Heusler Cu₂ZrIn / r2SCAN+rVV10 / unit cell volume (16 atoms) 257.4 Å³
FeCoIr₂ intermetallic [Pmma, No. 51] / r2SCAN meta-GGA / unit cell volume (Z = 2) 104.2 Å³ / volume per atom 13.02 Å³
NiAu₈In₅ intermetallic [Amm2, No. 38] / SOGGA / unit cell volume 501.3 Å³ / number of atoms in the cell 28
TiTaZn₄ intermetallic [F-43m, No. 216] / r2SCAN meta-GGA / unit cell volume 350.9 Å³ / number of formula units Z 4
CBrN [I4mm, No. 107] / rVV10 / unit cell volume (6 atoms) 150.1 Å³
Ba₄H₇ (barium hydride) [P6₃/mmc, No. 194] / r2SCAN meta-GGA / unit cell volume 413.2 Å³ / number of atoms in the cell 22
Pb₂STe [R3m, No. 160] / r2SCAN meta-GGA / unit cell volume (hexagonal axes, 12 atoms) 387.0 Å³
ZnAsP [R3m, No. 160] / DFT (PBEsol) / unit cell volume (hexagonal axes, 9 atoms) 154.2 Å³
HfPdGa₂ intermetallic [P4/mmm, No. 123] / N12 / unit cell volume (4 atoms) 64.69 Å³
Ni8Ge2B3 [Pmmn] / r2SCAN meta-GGA / unit cell volume (26 atoms) 255.8 Å³
Ti3Bi [P63/mmc] / r2SCAN meta-GGA / unit cell volume (Z = 2) 148.1 Å³
SF₄ (sulfur tetrafluoride) [P-42₁m, No. 113] / HSE06+D3 / unit cell volume (Z = 2) 169.7 Å³